First-principles data

| Compound | Space group | System | Method | Remark | Result |
|---|---|---|---|---|---|
| Ra2SiSb4 | No. 122 | - | HSE06 hybrid DFT | - | calculated smallest direct band-gap energy Eg,dir 0.87 eV |
| Zr6InBi | No. 38 | - | r2SCAN meta-GGA | - | ħω_p 2.63 eV; Fermi velocity vF (rms) 3.05 ×10⁵ m/s; ρλ 22.9 ×10⁻¹⁶ Ω m²; plasma frequency along the direction where it is lowest 2.26 eV; largest principal plasma frequency 2.80 eV; ρ0λ along the best axis 20.3 ×10⁻¹⁶ Ω m² |
| delafossite AgRhO2 | R-3m | C on O's site | r²SCAN with HSE06 band edges | further charges may be stable | zero-phonon line energy E_ZPL for capture of a hole by the defect with charge -1 1.52 eV; relaxation energy for hole capture in charge state -1 0.13 eV; mean phonon energy ħω for hole capture at q = -1 67 meV; lower-bound estimate of the Huang–Rhys parameter S for hole trapping in charge state -1 1.9; classical barrier for nonradiative hole capture in charge state -1 3.71 eV; PL peak position for radiative hole capture by the -1 charge state 1.39 eV |
| FeSbO4 | No. 109 | (110)-oriented surface | r2SCAN meta-GGA | - | surface formation energy 1.26 J/m2 |
| Fr2TiF6 | No. 164 | - | r²SCAN+U | - | distance to the convex hull 0.0 meV atom⁻¹; volumetric mass density 5.71 g/cm^3; E_form (SOC) -3.488 eV atom⁻¹ |
| Rb2U3PuO12 | No. 166 | - | r2SCAN meta-GGA | - | me* (DOS) 12 m_0; Nc at 300 K 1.1e+21 per cm³; E(next same-spin CB) − E(lowest CB) 0.01 eV; energy separation to the opposite-spin conduction band minimum 0.01 eV; density of states effective mass of holes 17 m_0; effective density of states in the valence band at 300 K 1.7e+21 per cm³ |
| ZrNi4Ir | No. 216 | - | r2SCAN meta-GGA | - | intensity reflection coefficient at 450 nm 54 %; intensity reflection coefficient at 550 nm 59 %; intensity reflection coefficient at 633 nm 57 %; intensity reflection coefficient at 650 nm 58 % |
| low-temperature GeS2 | No. 43 | T = 300 K | r²SCAN+rVV10 | - | third- to second-order force ratio F3/F2 in percent at classical thermal displacements 16; 100 × τ_4ph⁻¹/τ_total⁻¹ for heat-carrying modes 34; percentage of lattice thermal conductivity from wave-like tunnelling 19 |
| Ca2Hf3S8 | No. 12 | - | HSE06 hybrid DFT | - | ε∞ 5.58; index of refraction (n) 2.36; optical birefringence 0.267; below-gap reflectance 0.164; optical polarizability 45.1 Å³ per formula unit |
| BaYNi2P2 | No. 164 | - | r2SCAN meta-GGA | - | main component Vzz of the EFG tensor at Ni 3.88 ×10²¹ V/m²; ηQ(Ni) 0.00; abs(CQ) for Ni 15.2 MHz; highest Ni NQR frequency 7.60 MHz; main component Vzz of the EFG tensor at P -1.19 ×10²¹ V/m²; ηQ(P) 0.00 |
| Mn2ZrTaO8 | No. 65 | - | r²SCAN+U | metallic, and in good metals electrons carry most of the heat | bulk/shear modulus ratio 2.09; longitudinal sound velocity 7.18 km/s; vt 3.88 km/s; Debye velocity 4.33 km/s; θD 577 K; minimum lattice thermal conductivity 1.7 W/m·K |
| MnGa2AsO8 | No. 65 | - | r2SCAN meta-GGA | - | Curie point 135 K; mean-field estimate of the ordering temperature 174 K; paramagnetic Curie–Weiss temperature 174 K; spin-wave bandwidth 60 meV |